{"compound": "half-Heusler LuNiSb", "space_group": "F-43m", "method": "r²SCAN", "mean phonon frequency (Lu) [cm-1]": 115, "mean phonon frequency (Ni) [cm-1]": 174, "mean phonon frequency (Sb) [cm-1]": 143}
{"compound": "ZnV3O8", "space_group": "Iba2", "method": "r2SCAN+U", "mean phonon frequency (Zn) [cm-1]": 166, "mean phonon frequency (V) [cm-1]": 376, "mean phonon frequency (O) [cm-1]": 443}